formula; space group; theory; energy above the convex hull [meV atom⁻¹]; cohesive energy Ec [eV atom⁻¹]; D(EF) [per eV per atom]; band value of the electronic specific heat coefficient [mJ/(mol K²)]; density ρ [g cm⁻³]; formation energy with SOC [eV atom⁻¹]
CaPtAg; Imma; r²SCAN; 40; 4.19; 0.31; 2.16; 9.56; -0.623
SrAuAl4; Cmcm; r²SCAN; 99; 3.62; 0.27; 3.78; 5.36; -0.377